DFT-r2SCAN gives Ba2AgIn7 (space group P-4m2) an enthalpy of formation of -0.48 eV/atom. DFT-r2SCAN gives La2Ru (space group P42/mnm) a La-site Vzz of -2.09 ×10²¹ V/m², a lanthanum electric field gradient (EFG) asymmetry parameter of 0.35, an abs(CQ) for La of 10.4 MHz, a highest nuclear quadrupole resonance frequency of lanthanum of 2.20 MHz, a Ru-site Vzz of -2.16 ×10²¹ V/m² and a ruthenium electric field gradient (EFG) asymmetry parameter of 0.51. r2SCAN with HSE06 band edges predicts that F on O's site in Ba2MgSi2O7 (space group C2/c) (site 8f at 0.11 0.13 0.13) has a number of unpaired electrons per defect of charge +1 of 0.00, a number of unpaired electrons per defect of charge 0 of 1 and a number of unpaired electrons per defect of charge -1 of 0.00. DFT-HSE06 gives BaNiB2O5 (space group #1) a magnitude of the largest Ni magnetic moment within atomic spheres of 1.67 Bohr magnetons.